compound, symmetry, system, method, remark, result
Al2CuAgSe4, "I-42m, #121", H_i center, r2SCAN with HSE06 band edges, -, (+/-) defect level above the top of the valence band 0.83 eV; (+/-) defect level below the bottom of the conduction band 0.91 eV
Mg2TeS, "P3m1, #156", F_Te center, DFT-HSE06, -, (+/-) defect level above the top of the valence band 2.20 eV; (+/-) defect level below the bottom of the conduction band 0.20 eV
ScY3O6, "Ia-3, #206", Mg_Y center, r2SCAN with HSE06 band edges, further charges may be stable, (0/-) defect level above the top of the valence band 1.17 eV; (0/-) defect level below the bottom of the conduction band 4.20 eV
Ti3Ca2O8, "C2/m, #12", V_Ca center, r2SCAN with HSE06 band edges, further charges may be stable, (4+/3+) defect level above the top of the valence band 0.65 eV; (4+/3+) defect level below the bottom of the conduction band 3.77 eV; (3+/2-) defect level above the top of the valence band 1.37 eV; (3+/2-) defect level below the bottom of the conduction band 3.04 eV
1T-hafnium disulfide, -, S_i center, DFT-HSE06, further charges may be stable, (2+/0) defect level above the top of the valence band 0.16 eV; (2+/0) defect level below the bottom of the conduction band 1.72 eV
ZrOS, P213, Fe on Zr's site, DFT-HSE06, -, (2+/-) defect level above the top of the valence band 0.48 eV; (2+/-) defect level below the bottom of the conduction band 3.06 eV; (-/2-) defect level above the top of the valence band 1.90 eV; (-/2-) defect level below the bottom of the conduction band 1.64 eV
Ba2Si5N8, "Pmn21, #31", "Al_Si center, 4b (0.25, 0.66, 0.19)", DFT-HSE06, -, (0/-) defect level above the top of the valence band 0.80 eV; (0/-) defect level below the bottom of the conduction band 3.33 eV
AlN (aluminum nitride), -, (Y_Al + V_Al) complex, DFT-HSE06, Y_Al–v_Al can rearrange into a lower defect, (0/-) defect level above the top of the valence band 1.68 eV; (0/-) defect level below the bottom of the conduction band 3.92 eV; (-/2-) defect level above the top of the valence band 2.29 eV; (-/2-) defect level below the bottom of the conduction band 3.31 eV; (2-/3-) defect level above the top of the valence band 2.84 eV; (2-/3-) defect level below the bottom of the conduction band 2.76 eV